When RbKLi2S2 (P4mm) is calculated with r²SCAN, the EFG Vzz (Rb) is 0.21 ×10²¹ V/m², the EFG asymmetry parameter η at the Rb site is 0.00, the Rb quadrupolar coupling magnitude is 0.693 MHz, the frequency of the uppermost Rb NQR line is 0.347 MHz, the EFG Vzz (K) is 1.19 ×10²¹ V/m² and the EFG asymmetry parameter η at the K site is 0.00.
When C22H38O6 (P1) is calculated with r2SCAN+rVV10, the energy above the hull (EAH) is 156 meV/atom, the crystal binding energy relative to isolated atoms is 4.44 eV/atom and the density is 1.30 g/cm^3.
We ran r²SCAN on trigonal F₃Pd (No. 150) and found that its Curie temp. is 170 K, its magnetic transition temperature (MFA) is 218 K and its magnon band width is 518 meV. When F3Pd (R-3) is measured, the Curie temperature is 10 K.
When tetragonal As₃Fe₂Ta (No. 139) is calculated with r2SCAN+rVV10, the calculated energy band gap is 0.0 eV.